Computed values

PBE0 run on quartz (silica) (space group #154), substitutional carbon on the silicon site next to substitutional hafnium on the silicon site (remark: C_Si–Hf_Si can rearrange into a lower defect) finished: (+/0) CTL above the VBM = 1.44 eV
HSE06 run on amorphous La40O60, interstitial sodium, mean over sites (remark: this method failed its lab check; a learned potential made the glass; the carrier often lies away from the defect) finished: (+/0) CTL above the VBM = 3.99 eV, (+/0) CTL below the CBM = 0.77 eV
r2SCAN with HSE06 band edges run on Cu2ZnSiSe4 (copper zinc silicon selenide) (space group #31), silicon antisite on the zinc site (remark: further charges may be stable) finished: (2+/+) CTL above the VBM = 0.54 eV, (2+/+) CTL below the CBM = 1.14 eV, (+/0) CTL above the VBM = 0.72 eV, (+/0) CTL below the CBM = 0.95 eV
r2SCAN with HSE06 band edges run on GaIn3P4 (space group #215), vacant indium site (remark: further charges may be stable) finished: (3+/+) CTL above the VBM = 0.26 eV, (3+/+) CTL below the CBM = 1.31 eV, (+/3-) CTL above the VBM = 1.07 eV, (+/3-) CTL below the CBM = 0.50 eV
HSE06 run on CuScHfSe4 (space group Imma), Se vacancy, site 8i at 0.24 0.25 0.01 (remark: further charges may be stable) finished: (2+/+) CTL above the VBM = 0.57 eV, (2+/+) CTL below the CBM = 0.02 eV, (+/0) CTL above the VBM = 0.59 eV, (+/0) CTL below the CBM = 0.00 eV
HSE06 run on amorphous La18.18Hf18.18O63.64, interstitial nitrogen, mean over sites (remark: this method failed its lab check; a learned potential made the glass) finished: (2-/3-) CTL above the VBM = 2.41 eV, (2-/3-) CTL below the CBM = 2.92 eV, (+/-) CTL above the VBM = 2.45 eV, (+/-) CTL below the CBM = 2.88 eV, (-/3-) CTL above the VBM = 2.84 eV, (-/3-) CTL below the CBM = 2.49 eV
HSE06 run on delafossite AgAlO2 (space group R-3m), Fe on Al's site finished: (0/-) CTL above the VBM = 2.72 eV, (0/-) CTL below the CBM = 0.09 eV
r2SCAN with HSE06 band edges run on GaLa2N3 (space group #15), substitutional silicon on the gallium site finished: (+/0) CTL above the VBM = 2.62 eV, (+/0) CTL below the CBM = 0.01 eV
HSE06 run on CdMg2S3 (space group #43), substitutional nitrogen on the sulfur site, site 16b at 0.0 0.25 0.37 finished: (0/-) CTL above the VBM = 1.03 eV, (0/-) CTL below the CBM = 2.54 eV
HSE06 run on SbPS4 (space group P-1), Sb vacancy, site 2i at 0.09 0.5 0.32 finished: (+/-) CTL above the VBM = 0.85 eV, (+/-) CTL below the CBM = 1.90 eV, (-/3-) CTL above the VBM = 1.94 eV, (-/3-) CTL below the CBM = 0.81 eV
r2SCAN with HSE06 band edges run on BiBaSbO6 (space group #163), vacant antimony site finished: (3+/2+) CTL above the VBM = 0.81 eV, (3+/2+) CTL below the CBM = 2.55 eV, (2+/+) CTL above the VBM = 1.42 eV, (2+/+) CTL below the CBM = 1.94 eV, (+/0) CTL above the VBM = 2.28 eV, (+/0) CTL below the CBM = 1.08 eV
r2SCAN with HSE06 band edges run on Ca2TiSnSi2O10 (space group P-1), N on O's site, site 2i at 0.1 0.68 0.87 (remark: further charges may be stable) finished: (3+/2+) CTL above the VBM = 0.64 eV, (3+/2+) CTL below the CBM = 4.41 eV, (2+/0) CTL above the VBM = 1.72 eV, (2+/0) CTL below the CBM = 3.33 eV, (0/-) CTL above the VBM = 2.12 eV, (0/-) CTL below the CBM = 2.92 eV
r2SCAN+rVV10 with HSE06 band edges run on WOBr4 (space group I4), N on O's site (remark: further charges may be stable) finished: (0/-) CTL above the VBM = 0.80 eV, (0/-) CTL below the CBM = 1.00 eV
DD-RSH-CAM run on ZnInGaO4 (indium gallium zinc oxide) (space group #160), substitutional sodium on the zinc site (remark: further charges may be stable) finished: (0/-) CTL above the VBM = 1.95 eV, (0/-) CTL below the CBM = 2.52 eV
DD-RSH-CAM run on ZnMgSe2 (space group #160), zinc antisite on the selenium site, site 3a at 0 0 0.13 finished: (2+/+) CTL above the VBM = 2.09 eV, (2+/+) CTL below the CBM = 1.48 eV, (+/0) CTL above the VBM = 2.47 eV, (+/0) CTL below the CBM = 1.11 eV, (0/-) CTL above the VBM = 3.13 eV, (0/-) CTL below the CBM = 0.44 eV
DD-RSH-CAM run on AlIn3P4 (space group #215), substitutional magnesium on the aluminum site finished: (0/-) CTL above the VBM = 0.08 eV, (0/-) CTL below the CBM = 2.00 eV
HSE06 run on Zn2YLaAs2O2 (space group #99), substitutional chromium on the zinc site finished: (0/-) CTL above the VBM = 0.69 eV, (0/-) CTL below the CBM = 0.88 eV
r2SCAN+rVV10 with HSE06 band edges run on Ba2OTe (space group #129), vacant oxygen site (remark: further charges may be stable) finished: (2+/+) CTL above the VBM = 1.56 eV, (2+/+) CTL below the CBM = 1.04 eV
HSE06 run on monoclinic HfO2 (space group P21/c), Ti on Hf's site next to interstitial H finished: (+/0) CTL above the VBM = 3.33 eV, (+/0) CTL below the CBM = 2.36 eV, (0/2-) CTL above the VBM = 4.39 eV, (0/2-) CTL below the CBM = 1.30 eV, (2-/3-) CTL above the VBM = 5.48 eV, (2-/3-) CTL below the CBM = 0.20 eV
HSE06 run on scheelite-type ZnCaF4, interstitial hydrogen finished: (+/-) CTL above the VBM = 5.62 eV, (+/-) CTL below the CBM = 2.13 eV
r2SCAN with HSE06 band edges run on MoErO4F (space group #14), substitutional cobalt on the molybdenum site (remark: 4f levels left out) finished: (2-/3-) CTL above the VBM = 4.55 eV, (2-/3-) CTL below the CBM = 0.69 eV
r²SCAN run on amorphous TiO2, C on O's site, mean over sites (remark: the same calculation in HSE06 failed its lab check; a learned potential made the glass) finished: (2+/+) CTL above the VBM = 2.53 eV, (+/0) CTL above the VBM = 2.39 eV, (0/-) CTL above the VBM = 3.05 eV, (-/2-) CTL above the VBM = 2.33 eV, (2+/0) CTL above the VBM = 2.46 eV, (0/2-) CTL above the VBM = 2.69 eV
r2SCAN with HSE06 band edges run on HfMg2O4 (space group #12), substitutional niobium on the hafnium site finished: (0/-) CTL above the VBM = 4.91 eV
r2SCAN with HSE06 band edges run on Zn2HgMgS4 (space group #121), substitutional lanthanum on the mercury site (remark: further charges may be stable) finished: (+/-) CTL above the VBM = 2.60 eV, (+/-) CTL below the CBM = 0.08 eV
HSE06 run on SrCaMgSbAs (space group Cmc21), Mg vacancy finished: (4+/3+) CTL above the VBM = 0.09 eV, (4+/3+) CTL below the CBM = 1.47 eV, (-/2-) CTL above the VBM = 0.21 eV, (-/2-) CTL below the CBM = 1.35 eV
HSE06 run on zircon-type ScVO4 (space group I41/amd), interstitial Sc (remark: further charges may be stable) finished: (3+/2+) CTL above the VBM = 2.44 eV, (3+/2+) CTL below the CBM = 1.81 eV, (2+/+) CTL above the VBM = 2.99 eV, (2+/+) CTL below the CBM = 1.25 eV
DD-RSH-CAM run on columbite magnesium niobate, interstitial niobium finished: (2+/+) CTL above the VBM = 4.24 eV, (2+/+) CTL below the CBM = 2.30 eV, (+/0) CTL above the VBM = 4.60 eV, (+/0) CTL below the CBM = 1.93 eV, (0/-) CTL above the VBM = 5.13 eV, (0/-) CTL below the CBM = 1.40 eV
r2SCAN with HSE06 band edges run on SnSr6O8 (space group #225), substitutional aluminum on the tin site (remark: further charges may be stable) finished: (0/-) CTL above the VBM = 1.57 eV, (0/-) CTL below the CBM = 2.39 eV
DD-RSH-CAM run on Al2MgSe4 (space group #166), substitutional silicon on the aluminum site finished: (+/-) CTL above the VBM = 1.64 eV, (+/-) CTL below the CBM = 1.05 eV
DD-RSH-CAM run on TbAl3Cl12 (space group P3112), Cl vacancy, site 6c at 0.01 0.18 0.51 (remark: further charges may be stable; 4f levels left out) finished: (+/-) CTL above the VBM = 5.27 eV, (+/-) CTL below the CBM = 2.87 eV
DD-RSH-CAM run on cadmium silicon phosphide chalcopyrite, phosphorus antisite on the silicon site (remark: further charges may be stable) finished: (+/-) CTL above the VBM = 1.84 eV, (+/-) CTL below the CBM = 0.20 eV
r2SCAN with HSE06 band edges run on SrBa5O6 (space group #12), vacant oxygen site, site 8j at 0.24 0.34 0.74 (remark: further charges may be stable) finished: (2+/+) CTL above the VBM = 2.49 eV, (2+/+) CTL below the CBM = 0.99 eV